First-principles data

Formula  Symmetry  Method  Reflectance at 450 nm [%]  Reflectance at 550 nm [%]  Reflectance at 633 nm [%]  Reflectance at 650 nm [%]
Au3Sb2  P-3m1  DFT (r2SCAN)  76  76  75  75
CuAuZn3  P21/m  DFT (r2SCAN)  68  66  66  67
Rh6ZnAl5  Cmmm  DFT (r2SCAN)  48  48  49  50
BaCoAl4  Pmma  DFT (r2SCAN)  49  50  49  49
MgHf2C  R-3m  DFT (r2SCAN)  52  51  55  55
LaScAu4  P4/mmm  DFT (r2SCAN)  49  44  48  51
YSc3Ir4  P4/mmm  DFT (r2SCAN)  31  54  66  68
La6Zn5Ga  Cmmm  DFT (r2SCAN)  62  63  59  59
Ca2YAu3  Cmmm  DFT (r2SCAN)  37  47  72  73
TiFeNi2  P4/mmm  DFT (r2SCAN)  60  65  63  63
LaPdO3  R-3c  DFT (r2SCAN)  18  33  38  39
NdAuAs2  Pnma  DFT (r2SCAN)  50  51  49  49
Ag3PdBr6Cl2  C2/m  r²SCAN+rVV10  20  19  29  31
Hf2Ir3Al9  Cmcm  DFT (r2SCAN)  50  53  55  54
Hf6Ru5Rh  Immm  DFT (r2SCAN)  43  46  50  51
Fe5ZnGa2  I4/mmm  DFT (r2SCAN)  53  57  59  59
Sr2Pt4Ga3Ge  P-4m2  DFT (r2SCAN)  54  65  64  64
LaCu2Ga2  I4/mmm  DFT (r2SCAN)  44  44  61  63
CaPd6Si4  P-6m2  DFT (r2SCAN)  49  44  50  51
Mg4Ag4Zn3  I4/mmm  DFT (r2SCAN)  73  76  73  73
AgAu4Ga  Imma  DFT (r2SCAN)  56  77  84  84
Hf4GaC2Bi  P-6m2  DFT (r2SCAN)  45  52  54  56
Y2NiSb4  P-4m2  r²SCAN+rVV10  38  45  58  59
Zr3Ru4P4  Immm  DFT (r2SCAN)  49  48  51  52
CaCu4Au8  I4/mmm  DFT (r2SCAN)  52  61  73  75
Y6AsP3S2  C2/m  DFT (r2SCAN)  30  24  21  20
Zr2NbRu3  Cmmm  DFT (r2SCAN)  54  53  54  54
Sc2ZrZnC  P4/mmm  DFT (r2SCAN)  53  48  40  41
LaCo4Ga  P-6m2  DFT (r2SCAN)  52  56  59  60
SrPt2Zn2  I4/mmm  DFT (r2SCAN)  52  65  73  74
SrCaPd2Ga4  Amm2  DFT (r2SCAN)  51  49  59  61